compound & symmetry & method & result \\
\hline
Y2RhSi & Amm2 & r²SCAN & volume of the conventional unit cell 175.4 Å³; number of formula units Z 2 \\
Ca5Se4Te & Immm & r²SCAN & cell volume V (20 atoms) 548.0 Å³ \\
Na3As & Fm-3m & r²SCAN & unit cell volume (16 atoms) 354.1 Å³; volume per atom 22.13 Å³ \\
Sn2GeSi & R3m & PET-OMAD-S (machine-learned potential) & volume of the conventional unit cell (hexagonal axes) 331.8 Å³; number of formula units Z 3 \\
BaHBrCl & Pm & GGA-PBEsol & cell volume 206.5 Å³; number of formula units Z 2 \\
Au2Ag3Cu2 & Cmmm & PET-OMAD-S (machine-learned potential) & unit cell volume (14 atoms) 213.7 Å³ \\
In2AsP & P-4m2 & GGA-PBE & unit cell volume (4 atoms) 112.1 Å³; volume per atom 28.03 Å³ \\
BiCuSeO & P4/nmm & DFT-LDA & volume of the conventional unit cell (Z = 2) 130.8 Å³; volume per atom 16.36 Å³ \\
VWMo3 & Cmcm & r²SCAN & unit cell volume 304.0 Å³; number of formula units Z 4; volume per atom 15.20 Å³ \\
ScTiGe4 & Amm2 & r²SCAN & unit cell volume 206.0 Å³; number of atoms in the cell 12 \\
KLiSn4Cl10 & I422 & r²SCAN & cell volume 862.1 Å³; number of formula units Z 2; volume per atom 26.94 Å³ \\
Co4Ga & P-1 & r²SCAN & conventional cell volume 228.0 Å³; number of atoms in the cell 20 \\
RaLaCoMnO6 & P-1 & r2SCAN+U & volume of the unit cell (20 atoms) 251.2 Å³ \\
BaCoMnS4 & I-4 & r²SCAN & unit-cell volume 312.2 Å³; number of atoms in the cell 14 \\
D022 NbAl3 & I4/mmm & LAK & unit cell volume (Z = 2) 128.0 Å³ \\
PdSeBr & C2/m & r2SCAN+rVV10 & cell volume V (12 atoms) 290.7 Å³; volume per atom 24.22 Å³ \\
Nb7Ru & Im-3m & GGA-PBEsol & cell volume V (Z = 2) 269.6 Å³ \\
SbTeSe3 & P21/m & vdW-DF-cx & volume of the conventional unit cell (Z = 2) 290.5 Å³; volume per atom 29.05 Å³ \\
MgInAl & Imma & r²SCAN & volume of the unit cell (Z = 4) 267.9 Å³ \\
Li2SnGeS4 & Cm & GGA-PBEsol & unit-cell volume 326.7 Å³; number of formula units Z 2 \\
Si2CO6 & C222 & MACE-MPA-0 (machine-learned potential) & unit-cell volume 212.9 Å³; number of atoms in the cell 18; volume per atom 11.83 Å³ \\
InMo3S3 & P63/m & r2SCAN+rVV10 & unit cell volume (Z = 2) 280.0 Å³; volume per atom 20.00 Å³ \\
WIrO4 & Pmmm & GGA-PBE & conventional cell volume 136.0 Å³; number of atoms in the cell 12 \\
scrutinyite-type SnO2 & - & r²SCAN & volume of the unit cell 142.3 Å³; number of formula units Z 4 \\
HfNb3Sn2 & Amm2 & GGA-PBEsol & unit cell volume 230.9 Å³; number of formula units Z 2; volume per atom 19.24 Å³ \\
SrMg2PbGe & I4mm & PET-MAD-S 1.6 (machine-learned potential) & unit-cell volume (Z = 6) 791.0 Å³ \\
Ta7Pt & I4/mmm & MS1 & cell volume 274.1 Å³; number of formula units Z 2 \\
beta-KSiH3 & Pnma & r²SCAN & unit cell volume 316.8 Å³; number of formula units Z 4 \\
NaRa2ReO6 & Fm-3m & revTPSS & volume of the unit cell 599.5 Å³; number of formula units Z 4 \\
LaSF & R-3m & r²SCAN & cell volume (hexagonal axes) 418.7 Å³; number of formula units Z 6 \\
MnIn2O4 & Imma & r2SCAN+U & unit cell volume (Z = 4) 367.1 Å³ \\
AgInSn2Se6 & C2/c & r2SCAN+rVV10 & volume of the conventional unit cell 1144 Å³; number of formula units Z 4; volume per atom 28.61 Å³ \\